With DFT-r2SCAN, we obtain for Ca3InN (#221) a volume-normalised absorption cross-section of a small spherical particle in water over 400–700 nm of 20 μm²/μm³ and a volume-normalised absorption cross-section of a small spherical particle in water over 700–1350 nm of 18 μm²/μm³.